Simulation summary

We ran r2SCAN on HfZr3Zn8 in P3m1 and found that its μ_0M is 0.26 T and its spin polarization at the Fermi level is -30 %.
We ran r2SCAN on BaCaTiO4 in P21/m (remark: elastically unstable) and found that its crystallographic density D_x is 4.08 g cm⁻³.
When Al0.25Ga0.75N/Al0.625Ga0.375N on GaN(0001) is calculated with HSE06 + spin-orbit coupling (remark: this method failed a lab check: barrier for holes), the VBO (Al₀.₂₅Ga₀.₇₅N relative to Al₀.₆₂₅Ga₀.₃₇₅N) is 0.174 eV.
When NbRh₂ in Pnma is calculated with r2SCAN, the occupation n_4d per Nb atom is 4.0, the niobium 4d band centre (filled states only, Fermi level at zero) is -3.16 eV, the occupation n_4d per Rh atom is 8.2 and the rhodium 4d band centre (filled states only, Fermi level at zero) is -3.05 eV.
We ran PBEsol on N₅TaY₄ in I4 and found that its volume per atom is 13.3 Å3/atom.
When Ba2MgIr4Ge4 in Cmcm is calculated with r2SCAN, the second-order elastic constant C11 is 210 GPa, the second-order elastic constant C12 is 68.6 GPa, the second-order elastic constant C13 is 102 GPa, the second-order elastic constant C22 is 161 GPa, the second-order elastic constant C23 is 48.9 GPa and the second-order elastic constant C33 is 234 GPa.
We ran HSE06 + spin-orbit coupling on electrons in pyrite-type MgTe₂ and found that its (S²σ/τ)_max at T = 300 K is 15 ×10¹⁰ W/(m K² s), its (S²σ/τ)_max at T = 600 K is 25 ×10¹⁰ W/(m K² s) and its (S²σ/τ)_max at T = 900 K is 33 ×10¹⁰ W/(m K² s).
When GeMg₂N₄Ti in Pmn2₁ is calculated with r2SCAN, the energy above the convex hull is 80 meV/atom, the E_coh per atom is 4.96 eV per atom and the crystallographic density D_x is 3.87 g cm⁻³.
When the Ba₂HfS₄(001) [I4/mmm]/Ga₂O₃(101̄1) [R3̄c] interface is calculated with r2SCAN+rVV10 with HSE06 band edges, the VBO (Ba₂HfS₄ relative to Ga₂O₃) is 1.53 eV and the CBO (Ba₂HfS₄ relative to Ga₂O₃) is -1.49 eV.
When CSnZr₂ MAX phase in P6₃/mmc is calculated with r2SCAN with the coupling to phonons, the r2SCAN Sommerfeld coefficient is 4.59 mJ/(mol K²).
When AgCa₂Ge in P4/mmm is calculated with r2SCAN, the ΔH_f is -0.46 eV per atom.
When C₁₇H₁₅N₃O₄S in P1̄ is calculated with r2SCAN+rVV10, the occupation n_2p per N atom is 3.0, the centroid of the occupied N 2p PDOS (E_VBM = 0) is -5.40 eV, the occupation n_3p per S atom is 1.5 and the centroid of the occupied S 3p PDOS (E_VBM = 0) is -7.80 eV.
When Ca₂NiO₈Ta₂ in C2/c is calculated with r2SCAN+U, the energy above the convex hull is 123 meV/atom, the crystallographic density D_x is 6.66 g cm⁻³ and the ΔE_f with SOC is -2.959 eV per atom.
We ran r2SCAN+U shifted to the HSE06 gap on MnO₄V₂ in P2₁/c and found that its computed absorption onset relative to the band gap is 0.14 eV, its photon energy at which the direct absorption coefficient reaches 10 μm⁻¹ is 2.94 eV, its direct optical absorption coefficient α at λ = 589 nm is 0.00 per μm and its photovoltaic efficiency limit of a 0.5 μm film from direct optical transitions is 8.0 %.
We ran r2SCAN on SrHf2Pt2 in I4/mmm and found that its shear modulus is 43.2 GPa, its Young's modulus of elasticity is 114 GPa, its Poisson ratio (ν) is 0.32, its crystallographic density D_x is 11.9 g cm⁻³, its B is 104 GPa and its universal elastic anisotropy index is 0.29.
We ran r2SCAN with HSE06 band edges on a vacancy on the Y sublattice (V(Y)) in AuCaSe₃Y in P2₁/m (under the most favorable growth conditions for the defect) (remark: further charges may be stable) and found that its formation energy ΔE_f with the Fermi level at the center of the bandgap is 1.39 eV.